{"compound": "W2SeTe3", "system": "freestanding sheet", "method": "HSEsol", "computed largest gap near E_F [eV]": 1.595, "computed HOMO-LUMO energy gap ΔE_HL [eV]": 1.595}
{"compound": "Ta2Pd9Cu intermetallic", "space_group": "P4/mmm, tetragonal", "method": "DFT-r2SCAN", "volume-specific absorption cross-section σ_abs/V of a small sphere in H₂O (400–700 nm) [μm²/μm³]": 8.8, "volume-specific absorption cross-section σ_abs/V of a small sphere in H₂O (700–1350 nm) [μm²/μm³]": 2.3}
{"compound": "Rh5IrPt6 intermetallic", "space_group": "Immm, orthorhombic", "method": "DFT-r2SCAN", "color coordinate L*": 91, "CIE 1976 a* coordinate": 0.00, "b* (CIELAB color)": 2, "CIE 1976 a,b chroma": 2}
{"compound": "Sc5Sb2", "space_group": "Cmcm", "method": "r²SCAN+rVV10", "ΔH_f [eV per atom]": -0.76}
{"compound": "thallium beryllium manganese sulfide (TlBeMnS3)", "space_group": "Cmcm, orthorhombic", "method": "DFT-r2SCAN", "conduction-band density-of-states effective mass [m_0]": 3.9, "effective density of states in the conduction band at 300 K [cm⁻³]": 1.9e+20, "energy offset of the next same-spin conduction band [eV]": 0.00, "m_h* [m_0]": 1.4, "density of states effective mass of holes [m_0]": 4.8, "VB effective density of states at 300 K [cm⁻³]": 2.6e+20}
{"compound": "barium scandium aluminum oxide (Ba6Sc2Al4O15)", "space_group": "P2/c, monoclinic", "system": "La_Ba center, on the 4g position, fractional coordinates 0.5, 0.25, 0.58", "method": "r²SCAN with HSE06 band edges", "transition level ε(0/1+) measured from the VBM [eV]": 4.83}
{"compound": "Ce3NiS6", "space_group": "Cmc21", "method": "DFT-r2SCAN", "magnetic moment per atom [μB/atom]": 0.00}
{"compound": "Ti4SiO", "space_group": "P2/m, monoclinic", "method": "DFT-PBEsol", "average DOS within approximately ±0.2 eV of the Fermi level [states/eV per atom]": 0.951}